Simulation summary

r²SCAN gives monoclinic Ag₅Al₆ (C2/m) a D(EF) of 0.29 per eV per atom.

r²SCAN gives tetragonal Co₃RuAl₄ (P4/mmm) a D(EF) of 0.24 per eV per atom.

r²SCAN predicts that tetragonal WMoRh (I4mm) has a D(EF) of 0.39 per eV per atom.

r²SCAN predicts that Co3NiAl4 (P4/mmm) has a D(EF) of 0.29 per eV per atom.

r²SCAN predicts that HfPd2Pt5 (Fmmm) has a D(EF) of 0.87 per eV per atom.

r²SCAN gives tetragonal LiSc₂SnO (P4/mmm) a D(EF) of 0.36 per eV per atom.

r²SCAN predicts that tetragonal YNbAsO (P4/nmm) has a D(EF) of 0.40 per eV per atom.

r²SCAN gives Ni3Te4 (C2/m) a D(EF) of 0.54 per eV per atom.